{"formula": "CaBiO₃", "sg": "Pnma, orthorhombic", "xc": "r²SCAN", "interband ε2 at 0.5 eV": 5.2, "interband ε2 at 0.75 eV": 7.3, "interband ε2 at 1 eV": 7.1, "interband ε2 at 1.25 eV": 3.6, "interband ε2 at 1.5 eV": 1.8, "interband ε2 at 2 eV": 3.0}
{"formula": "PtAg₃", "sg": "C2/m, monoclinic", "xc": "PBEsol", "remark": "without LO-TO splitting", "top zone-centre optical mode [1/cm]": 192}
{"formula": "HgPdP2O7", "sg": "C2/c", "xc": "r²SCAN", "oxygen 2p occupation number per atom": 5.0, "O 2p-band center vs. VBM (occupied states) [eV]": -4.35}
{"formula": "Rb₅KI₆", "sg": "C2/m, monoclinic", "xc": "HSE06", "calculated E_gap [eV]": 4.93}
{"formula": "Ba₃As₂P", "sg": "P6̄2m, hexagonal", "case": "n-type conduction", "xc": "HSE06 + SOC", "absolute Seebeck coefficient S(T = 300 K) at doping level N = 1e+18 cm⁻³ [μV/K]": -388, "absolute Seebeck coefficient S(T = 300 K) at doping level N = 1e+19 cm⁻³ [μV/K]": -200, "absolute Seebeck coefficient S(T = 300 K) at doping level N = 1e+20 cm⁻³ [μV/K]": -68, "absolute Seebeck coefficient S(T = 300 K) at doping level N = 1e+21 cm⁻³ [μV/K]": -24}
{"formula": "beryllium oxide", "sg": "P6₃mc, hexagonal", "xc": "r²SCAN", "formation enthalpy [eV atom⁻¹]": -2.97, "experimental value": "BeO (wurtzite, P63mc): formation enthalpy -609.6 kJ/mol (298 K)"}
{"formula": "Fm-3m ZrB12(100) on P63/mmc Ti2AlC(0001), fit 2", "xc": "r2SCAN+rVV10", "W_sep [J m⁻²]": 5.14, "shortest distance across the interface [angstrom]": 2.10, "work function difference (ZrB₁₂ minus Ti₂AlC) [eV]": -0.0254}
{"formula": "2H-YCuO₂", "sg": "P6₃/mmc, hexagonal", "case": "-0.5% biaxial strain parallel to (0001)", "xc": "PBEsol", "lowest zone-centre optic mode frequency (negative when imaginary) [1/cm]": 37.56, "⟨ε∞⟩": 5.079, "isotropically averaged refractive index n(λ → ∞)": 2.254, "double refraction (ne − no)": -0.131}
{"formula": "ThNi₂ (101̄0) [P6/mmm] deposited on Pd₃S (001) [Cmcm]", "xc": "r2SCAN+rVV10", "W_sep [J m⁻²]": 3.87, "shortest distance across the interface [angstrom]": 2.16, "work function difference (ThNi₂ minus Pd₃S) [eV]": -0.02}
{"formula": "Hg₂Cd₃SeS₄", "sg": "I4̄m2, tetragonal", "xc": "r2SCAN + SOC", "remark": "The undoped crystal's own electrons and holes change the coefficient by 10 μV/K or more up to 10¹⁸ per cm³ at 600 K and up to 10¹⁹ at 900 K, and the second set's often at heavier doping and lower temperature too. Those values, of which some even have their sign reversed, hang on the gap, and on giving electrons and holes the same relaxation time. r2SCAN usually makes a gap too narrow", "σ/τ (undoped, 300 K) [×10¹⁸ per Ω m s]": 0.00012, "σ/τ (undoped, 600 K) [×10¹⁸ per Ω m s]": 0.040, "σ/τ (undoped, 900 K) [×10¹⁸ per Ω m s]": 0.33}
{"formula": "LiBa₃US₆", "sg": "R3̄c, rhombohedral", "xc": "r2SCAN+rVV10", "E_above_hull [meV atom⁻¹]": 0.0, "atomization energy per atom [eV atom⁻¹]": 5.12, "volumetric mass density [g/cm³]": 4.72, "heat of formation with spin-orbit effects included [eV atom⁻¹]": -2.146}
{"formula": "VNb₂", "sg": "I4/mmm, tetragonal", "case": "with the lattice vectors of VW₂", "xc": "PBEsol", "remark": "doubtful", "unscreened plasma frequency along c [eV]": 7.748}
{"formula": "C₁₄H₁₂CdN₄OS₂", "sg": "C2/c, monoclinic", "xc": "r2SCAN+rVV10", "minimum Cd–N interatomic distance [angstrom]": 2.30}
{"formula": "InAl₂P₃", "sg": "Cc, monoclinic", "xc": "r²SCAN", "rigidity modulus [GPa]": 45.2, "modulus of elasticity [GPa]": 115, "Poisson coefficient": 0.27, "volumetric mass density [g/cm³]": 3.28, "bulk modulus [GPa]": 82.7, "universal anisotropy factor AU": 0.55}
{"formula": "Cd₂Be₄Se₃Te₃", "sg": "P3m1, trigonal", "xc": "rSCAN", "remark": "doubtful: it includes the strain energy of another functional's geometry", "formation enthalpy [eV atom⁻¹]": -0.57}
{"formula": "Fr₂MoOCl₅", "sg": "I4mm, tetragonal", "xc": "r2SCAN+U+rVV10", "minimum Mo–O interatomic distance [angstrom]": 1.68, "minimum Mo–Cl interatomic distance [angstrom]": 2.41, "minimum Fr–Cl interatomic distance [angstrom]": 3.61}
{"formula": "CaLa₃Si₈", "sg": "P4̄m2, tetragonal", "xc": "r²SCAN", "shortest Si–Si bond length [angstrom]": 2.31, "minimum La–Si interatomic distance [angstrom]": 3.10, "minimum Ca–Si interatomic distance [angstrom]": 3.11}
{"formula": "BeCd₅S₆", "sg": "P3m1, trigonal", "xc": "HSE06", "CBM effective mass [m0]": 0.20}
{"formula": "TiNi₁₄Sn", "sg": "P4/mmm, tetragonal", "xc": "r²SCAN", "tin 5p occupation number per atom": 3.1, "tin 5p band centre (filled states only, Fermi level at zero) [eV]": -4.85}
{"formula": "WNi₆In", "sg": "P4/mmm, tetragonal", "xc": "PET-OMat-S (machine-learned potential)", "GH [GPa]": 76.90, "Hill-averaged Young's modulus [GPa]": 202.8, "C11 [GPa]": 264.1, "C12 [GPa]": 151.7, "C13 [GPa]": 148.5, "C33 [GPa]": 250.2}
{"formula": "ScPd₃In₂", "sg": "P3̄m1, trigonal", "xc": "r²SCAN", "B0 [GPa]": 132}
{"formula": "AgCd2GaSe4", "sg": "I-42m", "case": "electrons", "xc": "HSE06 + SOC", "largest ratio of power factor to scattering time at 300 K [×10¹⁰ W/(m K² s)]": 1.4, "largest ratio of power factor to scattering time at 600 K [×10¹⁰ W/(m K² s)]": 3.7, "largest ratio of power factor to scattering time at 900 K [×10¹⁰ W/(m K² s)]": 6.6}
{"formula": "Ca₂LaSb₂", "sg": "P3̄m1, trigonal", "xc": "r2SCAN+rVV10", "dip position in the reflection spectrum [nm]": 460, "dip reflectivity R_dip [%]": 30}
{"formula": "Zr3TaV4Ge4", "sg": "I4mm", "xc": "PET-MAD-S 1.6 (machine-learned potential)", "B0 [GPa]": 148}
{"formula": "Sr₃YCoO₆", "sg": "R3̄c, rhombohedral", "case": "(112̄0) surface plane, terminated by 2 Sr, with 2 O beneath, from the bulk band edges", "xc": "HSE06", "surface ionization potential [eV]": 4.24}
{"formula": "hcp Al", "sg": "P63/mmc", "xc": "vdW-DF2", "lowest zone-centre optic mode frequency (negative when imaginary) [1/cm]": 118.3}
{"formula": "Ba₃SrSn₂", "sg": "Ibam, orthorhombic", "xc": "r2SCAN + SOC", "remark": "The undoped crystal's own electrons and holes change the coefficient by 10 μV/K or more up to 10¹⁸ per cm³ at 300 K, up to 10¹⁹ at 600 K and up to 10²⁰ at 900 K, and the second set's often at heavier doping and lower temperature too. Those values hang on the gap, and on giving electrons and holes the same relaxation time. r2SCAN usually makes a gap too narrow", "Seebeck coefficient along a at zero doping and T = 300 K [μV/K]": -97, "Seebeck coefficient along a at zero doping and T = 600 K [μV/K]": 31, "Seebeck coefficient along a at zero doping and T = 900 K [μV/K]": 94, "Sb (undoped, 600 K) [μV/K]": -273, "Sb (undoped, 900 K) [μV/K]": -229}
{"formula": "Heusler TiCo₂Ge", "xc": "PBEsol", "magnetic moment [μB/atom]": 0.49, "experimental value": "saturation moment per atom 0.5 μB (low temperature compared to Tc, SQUID magnetometry)"}
{"formula": "LiCaN", "sg": "Pnma, orthorhombic", "xc": "HSE12", "calculated lowest direct band-gap energy E_dir [eV]": 2.685}
{"formula": "Rb₂Pt", "sg": "Fm3̄m, cubic", "xc": "r²SCAN", "B0 [GPa]": 15}
{"formula": "Rh₃Pt", "sg": "C2/m, monoclinic", "xc": "r²SCAN", "shortest Rh–Rh bond length [angstrom]": 2.68, "minimum Rh–Pt interatomic distance [angstrom]": 2.71}
{"formula": "CaBi₂S₂O₂", "sg": "Cm, monoclinic", "xc": "r²SCAN", "⟨ε∞⟩": 5.849, "isotropically averaged refractive index n(λ → ∞)": 2.419}